Computed values

With r2SCAN+U, we obtain for tetragonal CrPaGe2O8 (I-4m2, No. 119) an electron occupation of the 4s subshell per germanium atom of 0.6, a barycentre of the filled part of the Ge 4s band referenced to the valence band edge Ev of -7.15 eV, an electron occupation of the 4p subshell per germanium atom of 0.9, a barycentre of the filled part of the Ge 4p band referenced to the valence band edge Ev of -4.10 eV, an electron occupation of the 2p subshell per oxygen atom of 4.9 and a barycentre of the filled part of the O 2p band referenced to the valence band edge Ev of -2.46 eV. Calculations on cubic Ba6SnO8 (Fm-3m, No. 225) (same cell size and shape as Sr6SnO8) with HSE06 hybrid DFT yield a calculated direct gap Eg,dir of 2.784 eV. With r2SCAN+rVV10, we obtain for t-BaSnF4 a principal component of the electric field gradient at the barium site of 2.14 ×10²¹ V/m², a barium electric field gradient (EFG) asymmetry parameter of 0.00, a magnitude of e²qQ/h at the Ba site of 12.2 MHz, a highest nuclear quadrupole resonance frequency of barium of 6.10 MHz, a principal component of the electric field gradient at the tin site of -26.0 ×10²¹ V/m² and a tin electric field gradient (EFG) asymmetry parameter of 0.00. Calculations on eldfellite-type NaV(SO4)2 with r2SCAN+U yield an elastic tensor component C46 of -6.0 GPa. With r2SCAN+rVV10, we obtain for C10H12Co2N2O10 (P21/c) an energy above the ground-state hull of 148 meV/atom, a crystal binding energy relative to isolated atoms of 4.94 eV per atom and a mass density of 2.07 g/cm^3. Calculations on valence-band holes in rhombohedral MgPdF6 (R-3, No. 148) with r2SCAN with spin–orbit coupling (remark: The holes are so heavy that they may hop rather than move in bands, which the calculation assumes) yield a thermopower at 300 K for a doping level of 1e+18 cm⁻³ of 784 μV K⁻¹, a thermopower at 300 K for a doping level of 1e+19 cm⁻³ of 586 μV K⁻¹, a thermopower at 300 K for a doping level of 1e+20 cm⁻³ of 388 μV K⁻¹ and a thermopower at 300 K for a doping level of 1e+21 cm⁻³ of 194 μV K⁻¹. Calculations on the GaN/amorphous Ti0.8Tb0.2O1.16N0.5 interface with r2SCAN with hybrid band edges (remark: a learned potential made the glass; this method failed a lab check: barrier for electrons; 4f levels left out) yield a conduction band offset (Ti0.8Tb0.2O1.16N0.5 relative to GaN) of 0.214 eV. With r2SCAN meta-GGA, we obtain for a neutral yttrium-site vacancy in cubic CaYRhPd (F-43m, No. 216) (Y-rich chemical potentials) a ΔEf of 3.37 eV. Calculations on orthorhombic Ca2BN2F (Pnma, No. 62) (evaluated at temperature T = 600 K) with r2SCAN meta-GGA yield a median mean free path of heat carriers of 5.1 nm, a median velocity of the phonons responsible for heat conduction of 3.1 km/s and a median τph (heat carriers) of 1.5 ps. With r2SCAN meta-GGA, we obtain for rhombohedral La3Cu2Zn7 (R-3m, No. 166) an average net Bader charge per La atom of 1.19 e, an average net Bader charge per Cu atom of -0.40 e and an average net Bader charge per Zn atom of -0.40 e. Calculations on a neutral lanthanum-site vacancy in tetragonal LaB2C2 (P4/mbm, No. 127) (La-rich chemical potentials) with r2SCAN meta-GGA yield a ΔEf without atomic relaxation of 3.89 eV. With HSE06 hybrid DFT, we obtain for tetragonal C20H8O6 (I4_1md, No. 109) a calculated smallest direct band-gap energy Eg,dir of 2.71 eV and a calculated band-gap energy (incl. SOC) of 2.68 eV.